First-principles data

CuAlSnTe4 (I-4) by r²SCAN -> direction-averaged hole mass mh (harmonic mean) 0.285 m0
Hf9HgSn2 (P4/mmm) by r²SCAN -> shear modulus of elasticity 59 GPa, modulus of elasticity in tension 151 GPa
CaGeSeO6 (P-31c), evaluated at temperature T = 300 K by r²SCAN -> lattice thermal conductivity κL in the a direction 16 W m⁻¹ K⁻¹, lattice thermal conductivity along the b axis 16 W m⁻¹ K⁻¹, lattice thermal conductivity along [001] 6.5 W m⁻¹ K⁻¹
MgIrTaO6 (P4_2nm), evaluated at temperature T = 300 K by r²SCAN -> size of cubic forces relative to harmonic forces in per cent for classical thermal motion 15, percent 4-phonon contribution to τ⁻¹ of heat-carrying phonons 5, percent of lattice heat conduction due to interband phonon tunneling 4
Rb2AlH2F3 (Cmmm) by r²SCAN -> energy spacing of the two uppermost valence bands 0.93 eV
Ta2RhTe6 (C2/m) by r²SCAN+rVV10 -> density of states at the Fermi energy including spin-orbit interaction 0.43 per eV per atom
LiNbOsAl (F-43m) by r²SCAN -> Nb 4d orbital occupancy per atom 4.3, normalized first moment of the occupied Nb 4d projected density of states about EF -2.12 eV, Os 5d orbital occupancy per atom 7.1, normalized first moment of the occupied Os 5d projected density of states about EF -2.45 eV, Al 3p orbital occupancy per atom 2.4, normalized first moment of the occupied Al 3p projected density of states about EF -2.72 eV
1T-PtS2 (P-3m1), +1.5% biaxial strain in the (10-10) plane by SevenNet-l3i5+D3(BJ) (machine-learned potential) -> frequency of the lowest Γ-point optical mode (negative values denote imaginary frequencies) 235.2 1/cm
Ni3AuN (Cmmm) by r²SCAN -> Ni 3d orbital occupancy per atom 8.7, normalized first moment of the occupied Ni 3d projected density of states about EF -1.73 eV, Au 5d orbital occupancy per atom 9.7, normalized first moment of the occupied Au 5d projected density of states about EF -4.50 eV, N 2p orbital occupancy per atom 4.3, normalized first moment of the occupied N 2p projected density of states about EF -6.68 eV
NaPd3O4 (Pm-3n) by r²SCAN -> NN Pd–O separation 2.00 Å, NN Na–O separation 2.45 Å
Rh3Bi2S2 (C2/m) by r²SCAN -> product of resistivity and electron mean free path along the least favourable axis 61.1 ×10⁻¹⁶ Ω m²
La6Pt2C (P2_1/c) by r²SCAN -> magnetization M 0.05 μB per atom
Ba2Mg3AgGe4 (P-4m2), V_Ge⁰ defect, 1c site (0.5, 0.5, 0.5), under Ge-rich conditions by r²SCAN -> formation energy before relaxation 0.77 eV, change in total magnetic moment 0.0 Bohr magnetons
SmB2C2 (P4/mbm) by r²SCAN -> ⟨V_Bader⟩(Sm) 16.5 Å³, ⟨V_Bader⟩(B) 3.7 Å³, ⟨V_Bader⟩(C) 14.9 Å³
SmCuSi (P6_3/mmc) by r²SCAN -> spectral position of the reflectivity minimum 460 nm, reflectance at the local minimum of the reflection spectrum 28 %
Pd14InTe (P4/mmm) by r²SCAN -> crystal density 11.56 g cm⁻³, ΔE vs. competing phases 22 meV atom⁻¹, crystal binding energy relative to isolated atoms 4.07 eV/atom, DOS(EF) 0.86 per eV per atom